Compound & Symmetry & Theory & Remark & Result \\
\hline
Mg2MnSbO6 & P1, No. 1 & r²SCAN+U & - & one-dimensional r.m.s. amplitude of vibration of magnesium atoms at 0 K 0.049 angstrom; one-dimensional r.m.s. amplitude of vibration of manganese atoms at 0 K 0.037 angstrom; one-dimensional r.m.s. amplitude of vibration of antimony atoms at 0 K 0.028 angstrom; one-dimensional r.m.s. amplitude of vibration of oxygen atoms at 0 K 0.052 angstrom \\
Zr2CoAl3 & P63/mmc, No. 194 & r2SCAN meta-GGA & metallic, and in good metals electrons carry most of the heat & B/G 1.37; longitudinal wave velocity 6.86 km/s; shear-wave speed cs 4.17 km/s; average sound velocity 4.61 km/s; Debye temperature 538 K; κ_min 1.3 W m-1 K-1 \\